Computed values

When CuGa2Te3I [Cm, no. 8] is calculated with r²SCAN+rVV10, the cell volume is 423.6 Å³ and the number of formula units Z is 2.

We ran HSE06 on Ti6TaSiC4 [P-6m2, no. 187] and found that its cell volume V (12 atoms) is 147.9 Å³ and its volume per atom is 12.33 Å³.

We ran r²SCAN+U+rVV10 on EuGdCuO4 [I4mm, no. 107] and found that its cell volume V (14 atoms) is 177.8 Å³.

We ran GGA-PBEsol on Ba2Au3Pb4As [P-4m2, no. 115] and found that its unit-cell volume (10 atoms) is 280.9 Å³.

When NiCoSi [P4/nmm, no. 129] is calculated with GGA-PBEsol, the unit cell volume (6 atoms) is 66.93 Å³ and the volume per atom is 11.16 Å³.

When V3WSi2C2 [P3m1, no. 156] is calculated with PET-OMat-S (machine-learned potential), the unit cell volume (Z = 1) is 94.18 Å³.

We ran GGA-PBE on NbTiO4 [Cmmm, no. 65] and found that its unit-cell volume (12 atoms) is 136.1 Å³ and its volume per atom is 11.34 Å³.

When K2LiSb [R3m, no. 160] is calculated with LDA, the unit-cell volume (hexagonal axes, 12 atoms) is 362.8 Å³ and the volume per atom is 30.24 Å³.

We ran GGA-PBEsol on LaBiAl2O6 [P42/mcm] and found that its unit cell volume (Z = 2) is 214.7 Å³ and its volume per atom is 10.73 Å³.

We ran PBE+U on Mn6ZrO8 [R-3m] and found that its conventional cell volume (hexagonal axes, 45 atoms) is 554.0 Å³.

When ScZrRuZn [F-43m, no. 216] is calculated with revTPSS, the unit cell volume is 275.6 Å³ and the number of formula units Z is 4.

When NaAgO2 [Cmcm] is calculated with r²SCAN, the unit cell volume (16 atoms) is 228.1 Å³ and the volume per atom is 14.25 Å³.